Computed values

Calculations on BiCuO₂ (P2₁/m) with a fit to the RPA's screening (on r2SCAN's bands) yield an inverse range of the screening of 1.28 Å⁻¹.
With a fit to the RPA's screening (on r2SCAN's bands), we obtain for GaSiTe (R-3m) an inverse range of the screening of 1.18 Å⁻¹.
Calculations on Mg₂Ge₂O₄(O₂) (Pmma) with a fit to the RPA's screening (on r2SCAN's bands) yield an inverse range of the screening of 1.28 Å⁻¹.
With a fit to the RPA's screening (on r2SCAN's bands), we obtain for In7SbAs8S32 (I-4) an inverse range of the screening of 1.20 Å⁻¹.
With a fit to the RPA's screening (on r2SCAN's bands), we obtain for BiOF (I-4) an inverse range of the screening of 1.21 Å⁻¹.